DFT results

With r2SCAN+U and HSE06, we obtain for CoF₆Zn (space group R-3) a static dielectric constant of 6.5.
Calculations on GaN (gallium nitride) with DFT-r2SCAN yield a static dielectric constant of 9.9. Experiment gives it a static permittivity of 10 (300 K).
With DFT-r2SCAN, we obtain for Li8SiO6 (space group P63cm) a static dielectric constant of 6.8.
With DFT-r2SCAN, we obtain for LaAsO₄ (lanthanum arsenate) (space group I4₁/a) a static dielectric constant of 14.5.
With DFT-PBEsol, we obtain for Cs₃RbTe₂ (space group P-4m2) (under biaxial strain of -1.5% in the (001) plane) a static dielectric constant of 6.1.
With DFT-r2SCAN, we obtain for NASICON-type lithium indium phosphate (space group R-3) a static dielectric constant of 6.8.
Calculations on Ag₂GeS₃ (space group Cmc2₁) with DFT-r2SCAN yield a static dielectric constant of 10.3.
With DFT-r2SCAN, we obtain for In4Sn3O12 (space group P-1) a static dielectric constant of 16.8.
Calculations on BaGa₄O₈Sr (space group F-43m) with DFT-r2SCAN yield a static dielectric constant of 13.8.
Calculations on monoclinic AlNbO4 (space group C2/m) (+3% uniaxial strain along [010], other dimensions held) with DFT-PBEsol yield a static dielectric constant of 15.8. In experiments on unstrained AlNbO4 (C2/m), the static permittivity is 12 (ceramic, at microwave frequency).
With r2SCAN+D4, we obtain for CdS (space group P42/mnm) (-2.4% uniaxial strain along [110]) a static dielectric constant of 8.4. Experiment gives unstrained CdS (wurtzite, zincblende) a static permittivity of 8.9 (300 K).
Calculations on InAl3PAs3 (space group Pmm2) with DFT-PBEsol (remark: doubtful) yield a static dielectric constant of 12.5.
Calculations on NaLuSb2O6 (space group R3) with r2SCAN+D3(BJ)-ATM yield a static dielectric constant of 14.1.
With DFT-r2SCAN, we obtain for F₄SnZn (space group P-1) a static dielectric constant of 29.8.
With DFT-PBEsol, we obtain for Ba₃Lu₂O₆ (space group I4/mmm) a static dielectric constant of 27.6.
With DFT-r2SCAN, we obtain for GaIn₃S₃Te (space group Pm) a static dielectric constant of 16.1.